Calculated properties

Crystal	Space group	System	Theory	Remark	Result
Al5PN2Sb2	Imm2	-	PET-OMat-S (machine-learned potential)	-	lowest optical phonon at the zone centre (negative if imaginary) 59.03 cm⁻¹
Co1 Ga1 Ru1 Ta1	F$\bar{4}$3m	-	DFT (r2SCAN)	-	largest spin moment within a sphere 1.38 μB
Ag6 F12 Ir1	R$\bar{3}$	-	DFT (r2SCAN)	-	site moments (Ag) 0.22 μB; site moments (Ir) 0.50 μB
L10 MnIr	-	T = 300 K	DFT (r2SCAN)	metallic, and in good metals electrons carry most of the heat; the lattice part leaves out scattering by electrons, so may be too high	electronic thermal conductivity by Wiedemann Franz at 300 K (PBEsol) 78 W/(m K); lattice thermal conductivity (a) 19 W/(m K); lattice thermal conductivity (b) 19 W/(m K); lattice thermal conductivity (c) 15 W/(m K)
Au1 Ce1 Cs1 Te3	Cmcm	-	r²SCAN+rVV10	-	field gradient Vzz (Cs) 3.83 ×10²¹ V/m²; field gradient's asymmetry (Cs) 0.43; quadrupole coupling size (Cs) 0.318 MHz; highest NQR line (Cs) 0.067 MHz
In1 Pt2 Rh1 Sn2 Y3	Amm2	-	DFT (r2SCAN)	-	elastic constant (C44) 53.0 GPa; elastic constant (C55) 63.3 GPa; elastic constant (C66) 64.3 GPa
Al1 O6 Ru2	P321	-	DFT (r2SCAN)	-	shear modulus 134 GPa; Young's modulus 340 GPa; Poisson ratio 0.27; density 6.11 g/cm³; hydrostatic bulk modulus 244 GPa; universal anisotropy index 0.58
Ca2 O6 Rh1 Ti1	P2$_1$/c	-	DFT (r2SCAN)	-	states at the Fermi level per eV per atom of its element (Ca 3d) 0.040; states at the Fermi level per eV per atom of its element (Rh 4d) 2.05; states at the Fermi level per eV per atom of its element (Ti 3d) 0.045; states at the Fermi level per eV per atom of its element (O 2p) 0.29
Co1 O8 P2 Sr1	P$\bar{1}$	-	r²SCAN+U	-	bulk modulus 39 GPa
olivine-type Mg$_2$GeSe$_4$	-	magnesium-on-germanium antisite (Mg$_\text{Ge}$)	r²SCAN with HSE06 band edges	further charges may be stable	transition level above valence band (+2/-1) 0.68 eV; transition level below conduction band (+2/-1) 1.75 eV; transition level above valence band (-1/-2) 0.98 eV; transition level below conduction band (-1/-2) 1.45 eV
F2 O2 Rb1	P$\bar{1}$	-	r²SCAN+rVV10	-	magnetic moment 0.00 μB/atom
Nb2Al	P42/mnm	-	DFT (r2SCAN)	-	highest phonon frequency 395 cm-1; mean phonon frequency 210 cm-1; Debye temperature of the mean phonon frequency 403 K; widest phonon gap 22 cm-1; zero point energy 39.1 meV/atom; isochoric specific heat at 298 K 0.320 J/(g K)
La3NiInS7	P63	-	DFT (r2SCAN)	-	isochoric specific heat at 298 K 0.341 J/(g K)
Ti3Ni4Bi2Sb2	I-42m	-	DFT (r2SCAN)	-	rms displacement at 298 K (Ti, c) 0.071 Å; rms displacement at 298 K (Ti, perpendicular to c) 0.069 Å; rms displacement at 298 K (Ni, c) 0.072 Å; rms displacement at 298 K (Ni, perpendicular to c) 0.072 Å; rms displacement at 298 K (Bi, c) 0.064 Å; rms displacement at 298 K (Bi, perpendicular to c) 0.078 Å
Cr1 Ni2 Se3	P2$_1$/m	-	r²SCAN+rVV10	-	largest spin moment within a sphere 2.63 μB
Co6 Mg1 Zn6	Immm	-	DFT (r2SCAN)	-	resistivity times mean free path along worst axis 15.4 ×10⁻¹⁶ Ω m²; spin polarisation of current 75 %
Au5 Cu1 Ni3	Fmm2	-	DFT (r2SCAN)	doubtful: it includes the strain energy of another functional's geometry	energy of mixing from Au5Cu4 and Au5Ni4 in the I4/mmm structure 4.358 meV/atom
EuMg2OsH8	P-3m1	-	DFT (r2SCAN)	-	electron density of states mass 0.93 m_e; effective density of conduction states at 300 K 2.3e+19 per cm³; distance to the next conduction band of its spin 1.21 eV; distance to the conduction bottom of the other spin 0.25 eV; hole mass 2.5 m_e; hole density of states mass 1.7 m_e
Y3Co4B4N3	I4/mmm	(001) surface, ending in N over Y	DFT (r2SCAN)	-	surface energy 1.20 J/m2
InGaAs$_2$ (110)/Ti$_3$SiC$_2$ interface	-	-	r²SCAN with HSE06 band edges	this method failed a lab check: a barrier's change between two contacts on one III–V crystal; this method failed a lab check: a barrier's change between two nitrides or other such compounds on Si or Ge	electron barrier -0.240 eV; hole barrier 0.759 eV
Ca3 O6 Ru1	P2$_1$/c	T = 300 K	DFT (r2SCAN)	-	lattice thermal conductivity (a) 3.0 W/(m K); lattice thermal conductivity (b) 2.8 W/(m K); lattice thermal conductivity (c) 3.2 W/(m K)
CsCl-type CaPd	Pm$\bar{3}$m	-	DFT (LDA)	doubtful	mean Fermi velocity 4.269 10⁵ m/s
Ba4 N4 Ti1	P$\bar{1}$	nitrogen-site oxygen (O$_\text{N}$), site multiplicity 2, Wyckoff letter i, coordinates 0.46, 0.18, 0.13	r²SCAN with HSE06 band edges	further charges may be stable	zero phonon line (hole capture at charge 0) 1.25 eV; relaxation energy (hole capture at charge 0) 0.40 eV; mean phonon energy (hole capture at charge 0) 32 meV; lower bound on the Huang Rhys factor (hole capture at charge 0) 12.5; classical barrier to nonradiative capture (hole capture at charge 0) 0.44 eV; emission peak if radiative (hole capture at charge 0) 0.85 eV
HfTa3C4	R-3m	spin-orbit: if heavy	the Boltzmann equation for a metal (r²SCAN, scaled by Ziman's formula, with PBEsol's spin-orbit correction)	-	phonon-limited resistivity at 77 K by Ziman's formula in r2SCAN, with any correction for spin-orbit coupling 4.12 μΩ cm
Cs2 F6 Pt1	P$\bar{3}$m1	T = 300 K	DFT (r2SCAN)	-	frequency below which heat is carried in 100 nm grains (50%) 39 cm-1; frequency below which heat is carried in 100 nm grains (90%) 76 cm-1
Cu1 Mo2 Pt1 S6	C2	-	r²SCAN+rVV10	-	density 5.39 g/cm³; energy above competing phases 112 meV/atom; cohesive energy 4.72 eV/atom; states at Fermi level 0.12 per eV per atom
Ba3 Ca1 Fe2 O9	P6$_3$/mmc	T = 600 K	r²SCAN+U	-	median free path (heat carriers) 7.4 nm; median speed (heat carriers) 2.5 km/s; median lifetime (heat carriers) 2.6 ps
Pb$_{0.5}$Ir$_{0.5}$O$_2$	P4$_2$/mnm	random solid solution	DFT (r2SCAN)	-	mixing energy 58.9 meV/atom; interaction parameter 0.707 eV per shared site; net spin moment 0.10 μB/atom; density 10.37 g/cm³; volume above Vegard's law 0.8 %
YZr4N4	I4/m	(001) surface, 4.5 Å film	hybrid DFT (HSE06)	-	density of states within about 0.2 eV of the Fermi level 0.330 states/eV per atom
Sc4Ge2AsSe	R-3m	-	DFT (r2SCAN)	-	density 4.79 g/cm³; energy above competing phases 77 meV/atom; cohesive energy 4.92 eV/atom; states at Fermi level 0.42 per eV per atom
O5 P1 Sb1	C2/c	(11$\bar{1}$)-oriented surface, terminated by a half-occupied layer of Sb, with O beneath, from the bulk band edges	DFT (r2SCAN)	-	surface electron affinity 4.02 eV
Sr4 Te3	R$\bar{3}$m	uniaxially strained by +2% along [11$\bar{2}$0], zero transverse strain	AM05	-	calculated band gap 0.00 eV